Crystal  Space group  Method  Bulk resistivity times mean free path along the axis where the product is largest [×10⁻¹⁶ Ω m²]
FeRh9Ru2  P4/mmm  DFT (r2SCAN)  13.0